* I-42d CdGeAs2(101) on P42/mnm MgF2(110): r²SCAN+rVV10 interfacial work of separation 0.375 J/m2, closest atomic contact across the interface 2.40 Å, dipole potential step across the interface 0.0182 eV
* body-centered cubic Nb(111) on triclinic Fe₃Al₂Si₃(001): r²SCAN+rVV10 (remark: this method failed a lab check: work of separation) interfacial work of separation 4.71 J/m2
* hexagonal TaSi₂(101̄1) on tetragonal TaRu(101): r²SCAN+rVV10 interfacial work of separation 4.19 J/m2, closest atomic contact across the interface 2.37 Å, work function of TaSi₂ minus that of TaRu -0.127 eV
* tetragonal BiOBr(001) on cubic GeTe(100): r²SCAN+rVV10 interfacial work of separation 0.26 J/m2, closest atomic contact across the interface 3.61 Å
* cubic TiN(100) on tetragonal Ta₂B(001): r²SCAN+rVV10 interfacial work of separation 3.39 J/m2, closest atomic contact across the interface 2.28 Å, work function of TiN minus that of Ta₂B -2.25 eV
* 3C-Ag(110) on cubic In₂O₃(110): r²SCAN+rVV10 (remark: this method failed a lab check: work of separation) interfacial work of separation 1.32 J/m2
* Cmcm LaRh(010) on P-43m Cu3NbS4(110): r²SCAN+rVV10 (remark: this method failed a lab check: work of separation) interfacial work of separation 1.47 J/m2
* scheelite-type SrZnF₄(112) on triclinic Bi₄O₇(010): r²SCAN+rVV10 interfacial work of separation 0.49 J/m2, closest atomic contact across the interface 2.55 Å, dipole potential step across the interface 0.47 eV
* rhombohedral GeTe(112̄0) on cubic MgS(100): r²SCAN+rVV10 interfacial work of separation 0.34 J/m2, closest atomic contact across the interface 3.11 Å, dipole potential step across the interface 0.13 eV
* C2/c CaAl4O7(100) on Pnma SrCaSn(100): r²SCAN+rVV10 interfacial work of separation 1.00 J/m2, closest atomic contact across the interface 2.18 Å, dipole potential step across the interface -0.43 eV
* distorted antiperovskite Ca₃AsN(110) on orthorhombic RuSb₂(010): r²SCAN+rVV10 interfacial work of separation 0.940 J/m2, closest atomic contact across the interface 2.55 Å, dipole potential step across the interface -2.38 eV
* trigonal GeO₂(101̄0) on rhombohedral CaCO₃(101̄1): r²SCAN+rVV10 interfacial work of separation 1.60 J/m2, closest atomic contact across the interface 1.81 Å, dipole potential step across the interface 2.27 eV
* CuPd(110) on top of CoSi(001) (FeSi structure): r²SCAN+rVV10 (remark: this method failed its lab check) interfacial work of separation 3.67 J/m2, adhesion energy W_ad (capped at twice the metal's surface energy) 3.67 J/m2, contact angle (CA) 28 °
* hexagonal Re(0001) on orthorhombic Si₂N₂O(010), fit 3: r²SCAN+rVV10 (remark: this method failed a lab check: work of separation) interfacial work of separation 2.51 J/m2
* Cu₃Au(111) on top of Si-terminated La₂SiO₅(010) (X1 oxyorthosilicate structure): r²SCAN+rVV10 (remark: this method failed a lab check: a work of adhesion's change between two substrates) interfacial work of separation 0.840 J/m2, adhesion energy W_ad (capped at twice the metal's surface energy) 0.840 J/m2, contact angle (CA) 119 °
* Rh(111) on top of BaO(001) (rock salt structure): r²SCAN+rVV10 (remark: this method failed a lab check: a work of adhesion's change between two substrates) interfacial work of separation 1.10 J/m2, adhesion energy W_ad (capped at twice the metal's surface energy) 1.10 J/m2, contact angle (CA) 126 °